First-principles data

| crystal | space group | theory | result |
|---|---|---|---|
| Ba3Ag3Cd2InGe6 | F222 | r2SCAN | volume of the unit cell 1448 Å³; number of atoms in the cell 60 |
| Ge1 V1 Y1 | I4/mmm | r2SCAN | volume of the unit cell 234.1 Å³; number of formula units Z 4; volume per atom 19.51 Å³ |